Simulation summary

rocksalt hafnium(III) nitride (Fm-3m)
functional: GGA-PBEsol
electron MFP at room temperature: 6.032 nm

YCu (Pm-3m)
functional: GGA-PBEsol
electron MFP at room temperature: 6.710 nm